Calculated properties

ReMoPSb3 [Cm] was studied in HISS, where its volume of the unit cell (12 atoms) equals 224.3 Å³.

Within HSE06, InAlTe2 [Cm] is found to have a unit cell volume of 520.4 Å³ and a number of formula units Z of 4.